Within DFT-r2SCAN, PtO2 in Pbcn is found to have a volume of the conventional unit cell of 128.6 Å³, a number of formula units Z of 4 and a volume per atom of 10.72 Å³. Hg6Cd in R-3 was studied in DFT (LDA), where its volume of the conventional unit cell (hexagonal axes, 21 atoms) equals 467.0 Å³ and its volume per atom equals 22.24 Å³. TbAuHg6 in Fm-3m was studied in DFT-r2SCAN, where its volume of the conventional unit cell (Z = 4) equals 756.5 Å³. Within PBE+D3(BJ), SbVCl4I4 in Pmmm is found to have a volume of the conventional unit cell (10 atoms) of 302.2 Å³ and a volume per atom of 30.22 Å³.